Computed values

Formula	Symmetry	System	Functional	Remark	Result
Ga1 In1 O4 Zn1	P2/m	vacancy-Si pair (V_{Ga}–Si_{Ga}), an ordered alloy	r2SCAN	Si_Ga–v_Ga can rearrange into a lower defect; v_Ga can rearrange into a lower defect	binding energy (positive if they attract) (Si_Ga(+1) + v_Ga(-3) → Si_Ga–v_Ga(-2)) 1.42 eV
SrCa6Mg6	Immm	-	r2SCAN	-	states at the Fermi level 0.80 per eV per atom
F6 Li2 Mn2 O1	P1̄	-	r2SCAN+U	-	calculated band gap 1.80 eV
Ca1 O2 Zr1	P6₃/mmc	(202̄1) facet	r2SCAN	may be polar	surface energy 1.39 J/m2
Ag1 Au1 Sr2	Amm2	-	r2SCAN	-	elastic constant (C44) 17.2 GPa; elastic constant (C55) 21.7 GPa; elastic constant (C66) 19.1 GPa
In1 S6 Sb3	P2₁/m	holes in the valence band	r2SCAN + spin-orbit coupling	The undoped crystal's own electrons and holes change the coefficient by 10 μV/K or more up to 10¹⁸ per cm³ at 900 K, and the second set's often at heavier doping and lower temperature too. Those values hang on the gap, and on giving electrons and holes the same relaxation time. r2SCAN usually makes a gap too narrow. HSE06 gives these bands a gap of 1.73 eV	Seebeck coefficient at 900 K (doping 1e+18 per cm³) 704 μV/K; Seebeck coefficient at 900 K (doping 1e+19 per cm³) 532 μV/K; Seebeck coefficient at 900 K (doping 1e+20 per cm³) 335 μV/K; Seebeck coefficient at 900 K (doping 1e+21 per cm³) 145 μV/K
Nb2 Se2 Ta1 Te4	P3m1	-	r2SCAN+rVV10	-	energy of formation -0.64 eV/atom
Ce1 Co2 Si2	I4/mmm	-	r2SCAN	-	states at the Fermi level per eV per atom of its element (Ce 5d) 0.63; states at the Fermi level per eV per atom of its element (Ce 4f) 1.43; states at the Fermi level per eV per atom of its element (Co 3d) 0.68; states at the Fermi level per eV per atom of its element (Si 3p) 0.31
Ba2Sr2BiSbO	I4mm	-	r2SCAN+rVV10	-	bulk over shear modulus 1.55; longitudinal sound speed 3.65 km/s; transverse sound speed 2.15 km/s; mean sound speed 2.38 km/s; Debye temperature 221 K; minimum lattice thermal conductivity 0.43 W/(m K)
Sn1 V1	P6/mmm	-	r2SCAN	-	resistivity times mean free path, ρλ (along c) 44.97 10⁻¹⁶ Ω m²
film of a-SiO₀.₄₄N₁.₀₄ on InAlAs₂	-	-	dielectric-dependent PBE0	a learned potential made the glass; this method failed its lab check	calculated insulator gap 5.788 eV
scheelite ThGeO₄	-	-	r2SCAN	-	depth of the self-trapped hole's level 1.91 eV; hole self-trapping energy 0.661 eV